- orthorhombic UW23N48 (uranium tungsten nitride) [C222], (010) surface plane: DFT-r2SCAN surface ionization energy 4.67 eV
- monoclinic CoNa2O6Te [Cc]: r2SCAN+U sizes of spin moments (with spin-orbit coupling, Co) 0.96 μB
- monoclinic BiCrF5 (bismuth chromium fluoride) [C2/c]: r2SCAN+U energy above hull 136 meV/atom, density 5.13 g/cm³, formation energy with spin-orbit coupling -2.521 eV/atom
- TaTe4(100) (P4/mcc) grown on InSe(0001) (R3m): r2SCAN+rVV10 shortest distance across 3.57 Å, interface dipole -0.09 eV
- monoclinic NaCu2MnCl6 (sodium copper manganese chloride) [C2/c]: r2SCAN+U plasma frequency 0.67 eV, rms Fermi velocity 0.90 ×10⁵ m/s, resistivity times mean free path 109 ×10⁻¹⁶ Ω m², lowest plasma frequency 0.45 eV, highest plasma frequency 0.79 eV, resistivity times mean free path along best axis 86.5 ×10⁻¹⁶ Ω m²
- cubic Se3TeY4 [Pm-3m]: r2SCAN+rVV10 field gradient Vzz (Te) 0.00 ×10²¹ V/m², field gradient Vzz (Se) 0.54 ×10²¹ V/m², field gradient's asymmetry (Se) 0.00
- monoclinic GaHfF7 (gallium hafnium fluoride) [P21]: r2SCAN+rVV10 calculated least direct gap 7.22 eV
- FrLiAg2S2 [C2/m]: DFT-PBEsol onset of strong absorption (10 per μm) 2.569 eV, reflectance at 589 nm 18.81 %, refractive index at 589 nm 2.532, extinction coefficient at 589 nm 0.019, refractive index at 193 nm 1.545, extinction coefficient at 193 nm 0.820
- orthorhombic U-V-Mo-Tc compound U8VMo2Tc [Pmmm], (021) surface plane: r2SCAN+rVV10 surface energy 2.66 J/m2
- PrIr3Be2 [P6/mmm]: DFT-r2SCAN (remark: 4f levels left out) calculated band gap 0.00 eV
- monoclinic Fe2Ti3O9 (iron titanium oxide) [C2/c]: DFT-r2SCAN energy of formation -2.71 eV/atom
- monoclinic CaMn3O5 (calcium manganese oxide) [P21/m]: r2SCAN+U energy above hull 33 meV/atom, density 4.78 g/cm³
- monoclinic AgCu2SeTe [P21/m]: DFT-r2SCAN plasma frequency 3.11 eV, rms Fermi velocity 4.35 ×10⁵ m/s, resistivity times mean free path 24.0 ×10⁻¹⁶ Ω m², lowest plasma frequency 1.43 eV, highest plasma frequency 3.70 eV, resistivity times mean free path along best axis 15.8 ×10⁻¹⁶ Ω m²
- InBr(110) (Cmcm)/LaTaO4(100) (P21/c) heterojunction: r2SCAN+rVV10 with HSE06 band edges valence offset (film less substrate) 3.04 eV, conduction offset (film less substrate) -0.656 eV
- KLi2LaBr6 [R3]: DFT-HSE06 (remark: doubtful) hole mass (harmonic mean over directions) 3.017 m_e
- orthorhombic Ca2BiVO6 (calcium bismuth vanadium oxide) [Cmc21], at 300 K: DFT-r2SCAN lattice thermal conductivity 1.7 W/(m K), isotopically pure lattice thermal conductivity 1.7 W/(m K), lattice thermal conductivity in 100 nm grains 1.4 W/(m K), lattice thermal diffusivity 0.78 mm²/s, isochoric heat capacity 2.21 MJ/(m³ K), heat capacity weighted anharmonic linewidth percent of frequency 3.8
- cubic Y4Ir7Si6 (yttrium iridium silicide) [Im-3m]: DFT-r2SCAN unscreened plasma energy of free electrons 2.67 eV, lowest plasmon 18.88 eV, sunlight absorbed by an opaque piece 55 %, daylight through a 10 nm film 21 %, mean interband ε2 from 800 to 2500 nm 12
- orthorhombic Nb-Rh-Ir compound Nb3Rh2Ir3 [Pmmm]: DFT-r2SCAN nearest neighbours (Nb–Ir) 2.72 Å, nearest neighbours (Nb–Rh) 2.75 Å
- rhombohedral Na3CeBi3Se8 (sodium cerium bismuth selenide) [R-3m]: r2SCAN+rVV10 field gradient Vzz (Bi) -4.22 ×10²¹ V/m², field gradient's asymmetry (Bi) 0.71, quadrupole coupling size (Bi) 43.0 MHz, highest NQR line (Bi) 6.87 MHz
- cubic Sm3Cu3Sb4 (samarium copper antimonide) [I-43d], at 300 K: DFT-r2SCAN cubic forces at classical thermal displacements percent of harmonic 17, four phonon percent of heat carrying phonons scattering 5
- rhombohedral NaInS2 (sodium indium sulfide) [R-3m]: DFT-HSE06 calculated band gap 2.83 eV; vs experiment: band gap 2.3 eV
- Rb2PtCl6 [Fm-3m], O on Cl's site, in the growth that favours it most: r2SCAN+rVV10 with HSE06 band edges formation energy with Fermi level in mid gap 1.65 eV
- Sc4InSnN [Cmcm]: DFT-r2SCAN electrons per atom (filled shells, Sn 5s) 1.4, band centre from the Fermi level (filled shells, Sn 5s) -7.79 eV, electrons per atom (filled shells, Sn 5p) 3.4, band centre from the Fermi level (filled shells, Sn 5p) -2.28 eV, electrons per atom (filled shells, N 2p) 4.2, band centre from the Fermi level (filled shells, N 2p) -4.51 eV
- CsCl-type RhIn [Pm-3m], +0.8% biaxial strain in the (110) plane: WC density of states within about 0.2 eV of the Fermi level 0.621 states/eV per atom, mean Fermi velocity 3.965 10⁵ m/s